Calculations on the V_In–Si_Ga center in indium gallium zinc oxide (space group P2/m, No. 10) (alloy with ordered site occupancy) with r2SCAN (remark: Si_Ga–v_In(+1) can rearrange into a lower defect; the host may rearrange around Si_Ga–v_In(+1); Si_Ga–v_In can rearrange into a lower defect; the host may rearrange around v_In(0)) yield a binding energy of the complex for Si_Ga[1+] + V_In[0] -> (Si_Ga–V_In)[1+] (> 0 is attractive) of 0.33 eV.
With HSE06, we obtain for the O_i–Si_C center in 4H-carborundum (remark: the host may rearrange around Si_C–O_i(+4); Si_C–O_i(+4) may not be converged) a binding energy of the complex for Si_C[1+] + O_i[1+] + 2 h⁺ -> (Si_C–O_i)[4+] (> 0 is attractive) of 3.22 eV.
With r2SCAN, we obtain for the Mn_i–Ga_Si center in elemental silicon a binding energy of the complex for Ga_Si[1−] + Mn_i[2+] -> (Ga_Si–Mn_i)[1+] (> 0 is attractive) of 1.06 eV and a binding energy of the complex for Ga_Si[1−] + Mn_i[1+] -> (Ga_Si–Mn_i)[0] (> 0 is attractive) of 0.62 eV.
With HSE06, we obtain for the H_i–Nb_Hf center in baddeleyite-type hafnium(IV) oxide a binding energy of the complex for Fermi level at the host's own trapped hole's level (> 0 is attractive) of -0.15 eV, a binding energy of the complex for Fermi energy at mid-gap (> 0 is attractive) of -0.15 eV, a binding energy of the complex for Fermi energy at the conduction band edge (> 0 is attractive) of -0.12 eV and a binding energy of the complex for neutral pair from neutral constituents (> 0 is attractive) of 1.96 eV.